First-principles data

Crystal & Symmetry & System & experimental value & Method & Remark & Result \\
\hline
Cs2AgGaF6 & Fm-3m, no. 225 & - & - & r2SCAN & - & electric field gradient Vzz at Cs 0.00 ×10²¹ V/m²; electric field gradient Vzz at Ag 0.00 ×10²¹ V/m²; electric field gradient Vzz at Ga 0.00 ×10²¹ V/m²; electric field gradient Vzz at F 10.7 ×10²¹ V/m²; EFG asymmetry (F) 0.00 \\
Rb2Cu3PdF12 & R-3m, no. 166 & - & - & r2SCAN shifted to the HSE06 gap & - & optical absorption edge at 1 μm⁻¹ (direct transitions only) 3.16 eV; theoretical absorption onset energy minus bandgap 0.01 eV; optical absorption edge at 10 μm⁻¹ (direct transitions only) 3.19 eV; coefficient of direct absorption for 589 nm light 0.00 per μm; ideal solar cell efficiency for a 0.5 μm thick absorber with direct absorption only 3.0 % \\
lithium indium oxide & I41/amd, no. 141 & mobile holes (h⁺) & - & HSE06 + spin-orbit coupling & - & S at carrier concentration 1e+18 cm⁻³ and T = 600 K 744 μV K⁻¹; S at carrier concentration 1e+19 cm⁻³ and T = 600 K 546 μV K⁻¹; S at carrier concentration 1e+20 cm⁻³ and T = 600 K 349 μV K⁻¹; S at carrier concentration 1e+21 cm⁻³ and T = 600 K 163 μV K⁻¹ \\
cooperite (platinum(II) sulfide) & - & at 600 K & - & r2SCAN & - & 50% thermal conductivity accumulation frequency 70 cm⁻¹; 90% thermal conductivity accumulation frequency 142 cm⁻¹ \\
Cs3TiOF5 & I4mm, no. 107 & - & - & r2SCAN & - & distance to the convex hull 0.0 meV per atom; E_coh 4.65 eV atom⁻¹; calculated density 4.35 g/cc \\
TbRhSi3 & I4mm & - & - & HSE06 & - & thermopower of the undoped material at room temperature assuming DOS-proportional scattering 5 μV K⁻¹; thermopower of the undoped material at 600 K assuming DOS-proportional scattering 8 μV K⁻¹; thermopower of the undoped material at 900 K assuming DOS-proportional scattering 9 μV K⁻¹ \\
Mg3Nb2O8 & C2/m, no. 12 & -3% uniaxial strain along [001] & - & LDA & - & theoretical lowest direct bandgap 4.043 eV \\
YCuS2(001) [Pnma] grown on Nd2O2Se(0001) [P-3m1], lattice match 2 & - & - & - & r2SCAN+rVV10 & - & work per unit area to separate the interface into two free surfaces 0.615 J/m²; shortest interatomic distance across the interface 1.97 Å; potential step due to the interface dipole 0.219 eV \\
AgRuTaO5 & P21/c, no. 14 & - & - & r2SCAN & - & heat of formation -1.79 eV atom⁻¹ \\
full-Heusler HfCo2Ga & - & - & - & BEEF-vdW & - & frequency of the lowest Γ-point optical mode (negative values denote imaginary frequencies) 183.2 cm⁻¹ \\
Li2PbCl4 & I-42d & - & - & HSE06 & - & theoretical minimum direct band gap 4.91 eV; theoretical fundamental gap including spin–orbit effects 3.86 eV; theoretical minimum direct band gap with spin-orbit coupling 4.28 eV \\
ZnSiSb2 & I-42d, no. 122 & O_{Sb} center & - & HSE06 & - & (+1/-1) transition level above the valence band 0.60 eV; (+1/-1) transition level below the conduction band 0.58 eV; (-1/-3) transition level above the valence band 1.06 eV; (-1/-3) transition level below the conduction band 0.11 eV \\
Cu2MgSiSeSTe2 & Cm, no. 8 & - & - & PBEsol & - & electron effective mass 0.16 m_0 \\
Y3PdZn8 & R3m, no. 160 & - & - & r2SCAN & - & heat of formation -0.41 eV atom⁻¹ \\
beta-lithium sodium sulfate & P31c, no. 159 & - & density 2.54 g/cm³ (hexagonal) & r2SCAN & - & distance to the convex hull 0.0 meV per atom; E_coh 4.43 eV atom⁻¹; calculated density 2.55 g/cc \\
Na3TlO2 & Pnma & - & - & r2SCAN & - & αe 2.00; electron polaron stabilization energy 98 meV; conduction-band polaron mass 1.1 m_0; hole Fröhlich coupling constant 4.66; polaronic binding energy of a hole 239 meV \\
AgInSe2O8 & C2/m, no. 12 & - & - & r2SCAN0 & - & theoretical bandgap 3.87 eV \\
MgV2O4 & Cm, no. 8 & - & - & r2SCAN+U & - & bulk elastic modulus 180 GPa \\
La3CuGeSe7 & P63, no. 173 & V_{Se} center, site 6c at 0.1 0.58 0.26 & - & DD-RSH-CAM & further charges may be stable & (+2/0) transition level above the valence band 0.86 eV; (+2/0) transition level below the conduction band 1.59 eV \\
Y4Sn2N & I4/mmm, no. 139 & - & - & r2SCAN & - & total spin moment (SOC included) 0.79 μB per formula unit \\
Ca2PtRhO6 & C2/m, no. 12 & - & - & r2SCAN & - & vibrational free energy F_vib at T = 50 K 67 meV per atom; vibrational free energy F_vib at T = 100 K 66 meV per atom; vibrational free energy F_vib at T = 200 K 59 meV per atom; vibrational free energy F_vib at T = 298 K 45 meV per atom; vibrational free energy F_vib at T = 600 K -36 meV per atom; vibrational free energy F_vib at T = 1000 K -198 meV per atom \\
AgAlCr4Se8 & F-43m, no. 216 & - & - & r2SCAN shifted to the HSE06 gap & - & coefficient of direct absorption for 589 nm light 17 per μm; ideal solar cell efficiency for a 0.5 μm thick absorber with direct absorption only 23.5 % \\
magnesium thioaluminate & R-3m, no. 166 & Mg_{Al} center & - & r2SCAN+rVV10 with HSE06 band edges & further charges may be stable & (0/-1) acceptor level above the valence band 0.79 eV; (0/-1) acceptor level below the conduction band 2.20 eV \\
Cs4NpBr7 & C2/m, no. 12 & - & - & r2SCAN+U & - & number of 5p electrons per cesium atom in filled states 6.0; centroid of the occupied Cs 5p PDOS (E_VBM = 0) -7.68 eV; number of 6d electrons per neptunium atom in filled states 1.8; number of 5f electrons per neptunium atom in filled states 4.2; centroid of the occupied Np 5f PDOS (E_VBM = 0) -0.41 eV; number of 4p electrons per bromine atom in filled states 5.6 \\
BaSrIr2N2 & P-4m2 & - & - & r2SCAN & - & Ba 5d projected DOS at the Fermi level (states/eV per Ba atom) 0.24; Sr 4d projected DOS at the Fermi level (states/eV per Sr atom) 0.19; Ir 5d projected DOS at the Fermi level (states/eV per Ir atom) 0.43; N 2p projected DOS at the Fermi level (states/eV per N atom) 0.20 \\
CsLiS & P4/nmm, no. 129 & - & - & PBEsol & - & frequency of the lowest Γ-point optical mode (negative values denote imaginary frequencies) 60.30 cm⁻¹; one-third of the trace of the high-frequency dielectric tensor 4.371; mean κ_lat (T = 300 K) 1.833 W/(m K); κL (⊥ c, 300 K) 2.273 W/(m K); lattice thermal conductivity κL along c at room temperature 0.955 W/(m K); lattice thermal conductivity (κxx + κyy + κzz)/3 at room temperature with one isotope per element 1.844 W/(m K) \\
NaLuO2 & R-3m, no. 166 & - & - & HSE06 & - & theoretical minimum direct band gap 5.59 eV; theoretical fundamental gap including spin–orbit effects 5.55 eV; theoretical minimum direct band gap with spin-orbit coupling 5.55 eV \\
Fe3Pd4 & C2/m, no. 12 & - & - & r2SCAN & - & net magnetization 1.51 μ_B/atom \\
Ti4Cu2O & Fd-3m, no. 227 & - & - & r2SCAN & - & Cu magnetic moment 0.07 μB \\
MnSiF6 & R-3 & (0001) surface, ending in half a plane of Mn over 3 F, from the bulk band edges & - & r2SCAN+U & - & E_vac − E_VBM 8.61 eV \\
SrSc2F8 & C2/m & Li on Sr's site & - & HSE06 & further charges may be stable & (0/-1) acceptor level above the valence band 1.22 eV; (0/-1) acceptor level below the conduction band 6.88 eV \\
Ga8C & P63/mmc, no. 194 & - & - & r2SCAN & - & heat of formation 0.24 eV atom⁻¹ \\